Compound & Symmetry & Case & Functional & Remark & Result & experimental value \\
\hline
CuMn2As2O8 & P-1 & (001) surface, t_film = 18.5 Å & r2SCAN+rVV10 & - & net magnetization 0.85 μ_B/atom & - \\
SiSSe & P2_1/c & - & BEEF-vdW & - & average volume per atom 28.1 Å3/atom & - \\
Au2Yb & I4/mmm & - & DFT-r2SCAN & - & mean Bader charge on ytterbium atoms 1.53 e; mean Bader charge on gold atoms -0.77 e & - \\
CaSr2Ba3S6 & C2/m & - & r2SCAN+rVV10 & - & me* (DOS) 1.1 m0; electron effective density of states (Nc) at 300 K 2.8e+19 per cm³; energy difference between the first and second conduction bands 0.56 eV; valence-band hole effective mass 1.0 m0; density of states effective mass of holes 1.4 m0; valence-band effective DOS at 300 K 4e+19 per cm³ & - \\
Mn2YSrO6 & Pmn2_1 & - & r2SCAN+U & - & worst-axis ρ0λ 40.6 ×10⁻¹⁶ Ω m²; spin polarization of the current 100 % & - \\
HgZnSe2 & Pmn21 & - & r2SCAN+SOC & The undoped crystal's own electrons and holes change the coefficient by 10 μV/K or more up to 10¹⁹ per cm³ at 600 K and up to 10¹⁹ at 900 K, and the second set's often at heavier doping and lower temperature too. Those values, of which some even have their sign reversed, hang on the gap, and on giving electrons and holes the same relaxation time. r2SCAN usually makes a gap too narrow & relaxation-time-normalized electrical conductivity of the undoped crystal parallel to the a axis at 600 K 0.17 ×10¹⁸ per Ω m s; relaxation-time-normalized electrical conductivity of the undoped crystal parallel to the a axis at 900 K 0.77 ×10¹⁸ per Ω m s; ratio of b-axis electrical conductivity to relaxation time at 900 K without doping 0.65 ×10¹⁸ per Ω m s & - \\
chalcostibite copper antimony disulphide & - & - & rVV10 & - & min. optical phonon freq. at Γ (imag. as negative) 31.74 1/cm & - \\
BaCu3V2O10H2 & P-1 & - & r2SCAN+U & - & V quadrupolar coupling magnitude 1.47 MHz; highest zero-field quadrupole resonance frequency of the V nuclei 0.305 MHz; electric field gradient Vzz at H 2.46 ×10²¹ V/m²; asymmetry parameter of the electric field gradient at H 0.01; H quadrupolar coupling magnitude 0.170 MHz; highest zero-field quadrupole resonance frequency of the H nuclei 0.128 MHz & - \\
MgPb2Na2O6 & C2/m & - & DFT-r2SCAN & - & electric field gradient Vzz at Na -0.63 ×10²¹ V/m²; asymmetry parameter of the electric field gradient at Na 0.45; Na quadrupolar coupling magnitude 1.58 MHz; highest zero-field quadrupole resonance frequency of the Na nuclei 0.815 MHz; electric field gradient Vzz at Pb 15.6 ×10²¹ V/m²; asymmetry parameter of the electric field gradient at Pb 0.13 & - \\
BaMg2As2(10-11)/BeSiN2(100) & - & - & r2SCAN+rVV10 & - & work of separation 1.33 J/m²; shortest interatomic distance across the interface 1.98 Å; potential step due to the interface dipole -1.56 eV & - \\
In3Pt2MgCa2 & Cm & - & DFT-r2SCAN & - & elastic tensor component C11 90.5 GPa; elastic tensor component C12 57.9 GPa; elastic tensor component C13 42.6 GPa; elastic tensor component C22 88.6 GPa; elastic tensor component C23 73.3 GPa; elastic tensor component C33 98.5 GPa & - \\
V5Pd & Cmmm & -2.25% uniaxial strain along [001] & DFT-r2SCAN & - & average volume per atom 13.3 Å3/atom & - \\
Co6IrCu2Ru6 & Cm & ε_[001] = +1.6%, uniaxial & DFT-HSE06 & not the ground state & net magnetization 1.43 μ_B/atom & - \\
SnNiOS & P-1 & - & DFT-r2SCAN & - & maximum local spin magnetic moment μ_spin within a sphere 1.29 μ_B & - \\
In3CuAg2 & P3m1 & - & optB86b-vdW & - & density of states N(E) averaged over approximately EF ± 0.2 eV 0.334 states/eV per atom & - \\
Ga2LaCa & P4/mmm & - & DFT-r2SCAN & - & asymmetry parameter of the electric field gradient at Ga 0.00; Ga quadrupolar coupling magnitude 1.33 MHz; highest zero-field quadrupole resonance frequency of the Ga nuclei 0.665 MHz & - \\
Al2CuLiSe4 & I-42m & point defect Ge_Al, 1 of 8 replaced & DD-r2SCANH & - & calculated energy gap between occupied and unoccupied states 0.000 eV & - \\
Sr2TiO4(110)/MgWO4(010) heterojunction & - & - & r2SCAN+rVV10 with HSE06 band edges & - & barrier height for holes going from Sr2TiO4 to MgWO4 0.917 eV; barrier height for electrons going from MgWO4 to Sr2TiO4 -0.362 eV & - \\
Pd7MnAs2Te2 & I4/mmm & - & DFT-r2SCAN & - & 3d-projected electron count per Mn site in the occupied bands 5.4; occupied Mn 3d band center relative to the Fermi level -2.98 eV; 4d-projected electron count per Pd site in the occupied bands 9.2; occupied Pd 4d band center relative to the Fermi level -3.23 eV; 4s-projected electron count per As site in the occupied bands 1.7; occupied As 4s band center relative to the Fermi level -11.42 eV & - \\
Bi3ZnPd12 & P4/mmm & - & DFT-r2SCAN & - & electric field gradient Vzz at Zn 0.76 ×10²¹ V/m²; asymmetry parameter of the electric field gradient at Zn 0.00; Zn quadrupolar coupling magnitude 2.25 MHz; highest zero-field quadrupole resonance frequency of the Zn nuclei 0.675 MHz & - \\
Al3YO6 & C2/c & at 600 kelvin & DFT-r2SCAN & - & heat-carrier mean free path (median) 14 nm; median speed of heat-carrying phonons 4.3 km/s; median relaxation time τ of the heat carriers 3.0 ps & - \\
Ca2TaWN5 & Cmc21 & at 300 K & DFT-r2SCAN & - & frequency ω at which the normalized cumulative κL of 100 nm grains reaches 50% 89 1/cm; frequency ω at which the normalized cumulative κL of 100 nm grains reaches 90% 240 1/cm & - \\
InSbTe3 & Pnma & 2D sheet, 2-layer & rVV10 & - & CBM depth below vacuum 4.65 eV & - \\
Ga4P3As & P-43m & - & PBEsol+D3 & - & average volume per atom 20.9 Å3/atom & - \\
Fe4LuB & P6/mmm & - & r2SCAN+SOC & - & anisotropy constant K -1.30 MJ/m³; MAE -0.15 meV per magnetic atom; spin magnetisation 1.28 T & magnetic anisotropy constant 0.56 MJ/m³, saturation moment per atom 0.87 μB (CeCo4B type, 4.2 K) \\
RhO2 on a Ge(001) substrate & - & - & r2SCAN with HSE06 band edges & this method failed its lab check & n-type barrier height 0.73 eV & - \\
In15Mg4Ca & P4/mmm & - & DFT-r2SCAN & - & calculated energy band gap 0.00 eV & - \\
CeNF & P4/nmm & - & DFT-r2SCAN & - & mean Bader charge on cerium atoms 2.21 e; mean Bader charge on nitrogen atoms -1.40 e; mean Bader charge on fluorine atoms -0.81 e & - \\
Pt2RbS3 & R-3m & point defect V_Pt, 9e (0.5, 0, 0) & r2SCAN with HSE06 band edges & further charges may be stable & lattice relaxation energy for electron capture by the 0 charge state 0.89 eV; avg. phonon energy (e⁻ capture at q = 0) 20 meV; lower bound on the HR factor for electron capture at charge 0 44.4; classical nonradiative multiphonon (NMP) barrier for electron capture in charge state 0 0.01 eV & - \\
Mg6HfS8 & Fm-3m & - & DFT-r2SCAN & - & strongest IR peak position 226 1/cm; integrated intensity of the strongest infrared absorption band 6916 km/mol; ΣI_IR 8258 km/mol; highest longitudinal-optic (LO) polar mode frequency 384 1/cm & - \\
Cr2V3B6 & Cmmm & (101) surface, spin-unpolarized & DFT-r2SCAN & - & electron work function 4.81 eV & - \\
WNiSrBaO6 & F-43m & - & r2SCAN+U & - & logarithmic derivative of the magnetic moment with respect to volume -0.02; hydrostatic bulk modulus 150 GPa & - \\